First-principles data

Ag-Pt compound Ag7Pt (C2/m) by SevenNet-0 (machine-learned potential) → cell volume 283.2 Å³, number of formula units Z 2
PbMg8Si7F48 (R-3) by r²SCAN → cell volume (hexagonal axes, Z = 3) 2294 Å³, volume per atom 11.95 Å³
Pt-Ag-Cu compound Pt2AgCu3 (Pm) by GGA-PBEsol → cell volume (6 atoms) 81.80 Å³, volume per atom 13.63 Å³
V3Fe2Si (Fd-3m) by GGA-PBE → cell volume 1182 Å³, number of formula units Z 16
CuAuAgIn (I-4m2) by r2SCAN-L → cell volume 138.7 Å³, number of formula units Z 2
MgAuF3 (Pm-3m) by r²SCAN → cell volume 60.45 Å³, number of formula units Z 1, volume per atom 12.09 Å³
Nb4W2RhCu (R-3m) by HISS → cell volume (hexagonal axes, 24 atoms) 386.5 Å³
Y-Ru-Zn compound Y3RuZn2 (P4/mmm) by GGA-PBEsol → cell volume (Z = 1) 125.2 Å³, volume per atom 20.87 Å³
ordered Ge0.25Si0.75O2 (P2/m) by rigid-ion Morse (force field) → cell volume (12 atoms) 103.3 Å³, volume per atom 8.606 Å³
zirconium manganese silicide (ZrMnSi) (Pnma) by r²SCAN → cell volume 194.9 Å³, number of formula units Z 4
La2Pt3Hg3 (Amm2) by DFT-LDA → cell volume (Z = 2) 345.2 Å³, volume per atom 21.57 Å³
Zr-Ru-Al compound Zr2RuAl3 (R-3m) by HSE → cell volume (hexagonal axes) 305.5 Å³, number of atoms in the cell 18
Ga3Al2As4Sb (Cm) by r²SCAN → cell volume 479.8 Å³, number of atoms in the cell 20
Rh2O3(II)-type gallium oxide by SevenNet-0 (machine-learned potential) → cell volume (20 atoms) 196.0 Å³
Mn-Pd-Pt compound MnPdPt2 (I4/mmm) by r²SCAN → cell volume (Z = 2) 119.6 Å³, volume per atom 14.95 Å³
MgAlInSiO6 (R3) by r²SCAN → cell volume (hexagonal axes) 288.2 Å³, number of atoms in the cell 30